With r2SCAN, we obtain for hexagonal close-packed elemental rhodium a volume of the conventional unit cell (2 atoms) of 27.63 Å³.
With PET-OMat-S (machine-learned potential), we obtain for AgNiAsCl (R3m) a cell volume V (hexagonal axes) of 222.2 Å³ and a number of atoms in the cell of 12.
With PBEsol, we obtain for tetragonal germanium ditelluride (I-42d, tetragonal) a cell volume of 379.2 Å³ and a number of formula units Z of 4.
Calculations on LuAu2 (I4/mmm) with LAK yield a unit-cell volume of 126.0 Å³ and a number of atoms in the cell of 6.
With r2SCAN, we obtain for YTiN (P-421m) a conventional cell volume (72 atoms) of 1182 Å³ and a volume per atom of 16.41 Å³.
With r2SCAN, we obtain for orthorhombic sodium cuprate(III) (Cmcm, orthorhombic) a cell volume of 206.2 Å³ and a number of atoms in the cell of 16.
With r2SCAN, we obtain for monoclinic VMoOsRh (P2/m, monoclinic) a unit cell volume (8 atoms) of 112.9 Å³.
Calculations on trigonal InAlPAs (P3m1, trigonal) with PBE yield a cell volume V of 99.74 Å³, a number of formula units Z of 1 and a volume per atom of 24.94 Å³.
With r2SCAN, we obtain for monoclinic Th5N4H8 (C2/c, monoclinic) a volume of the conventional unit cell of 910.5 Å³ and a number of formula units Z of 4.
Calculations on hexagonal Sr5Mg (P-62m, hexagonal) with PBEsol yield a unit cell volume (6 atoms) of 276.7 Å³ and a volume per atom of 46.12 Å³.
With GFN1-xTB (tight binding), we obtain for triclinic In2Ga3AlAs3P3 (P1, triclinic) a cell volume of 281.7 Å³, a number of formula units Z of 1 and a volume per atom of 23.47 Å³.
With HSE06+D3(BJ), we obtain for HgB2C8N8 (P-3m1) a unit cell volume of 312.8 Å³ and a number of atoms in the cell of 19.
Calculations on rhombohedral MgZn4Se2Te3 (R3m, rhombohedral) with PBEsol yield a volume of the conventional unit cell (hexagonal axes, 30 atoms) of 798.5 Å³ and a volume per atom of 26.62 Å³.
Calculations on CdI2-type cobaltous bromide with r²SCAN+rVV10 yield a cell volume V (3 atoms) of 72.93 Å³.
Calculations on tetragonal Y2ZrC3 (I4/mmm, tetragonal) with r2SCAN yield a volume of the conventional unit cell (12 atoms) of 182.1 Å³ and a volume per atom of 15.17 Å³.
Calculations on bcc elemental tantalum with r2SCAN yield a conventional cell volume (2 atoms) of 36.31 Å³.
Calculations on tetragonal ordered W0.5Mo0.5O3 (P4/nmm, tetragonal) with LDA yield a unit cell volume of 217.7 Å³, a number of atoms in the cell of 16 and a volume per atom of 13.61 Å³.
With r2SCAN, we obtain for triclinic Ag7Te6F31 (P1, triclinic) a volume of the conventional unit cell of 652.1 Å³, a number of atoms in the cell of 44 and a volume per atom of 14.82 Å³.
With r2SCAN, we obtain for orthorhombic YCoH4 (Cmcm, orthorhombic) a conventional cell volume (Z = 4) of 197.3 Å³.
Calculations on orthorhombic InCuO (Aem2, orthorhombic) with PBE yield a volume of the conventional unit cell (24 atoms) of 427.3 Å³ and a volume per atom of 17.80 Å³.
Calculations on Li4TaNb3O12 (R3) with HSE06 yield a unit cell volume (hexagonal axes, 60 atoms) of 631.2 Å³ and a volume per atom of 10.52 Å³.
Calculations on monoclinic HfTa3C2 (C2/m, monoclinic) with r2SCAN yield a unit cell volume (24 atoms) of 344.1 Å³ and a volume per atom of 14.34 Å³.
Calculations on GeCSi4 (P-1) with GFN1-xTB (tight binding) yield a unit cell volume (12 atoms) of 218.4 Å³.
With r²SCAN+rVV10, we obtain for monoclinic C2H2BrN3Zn (P21/c, monoclinic) a unit cell volume (36 atoms) of 527.0 Å³.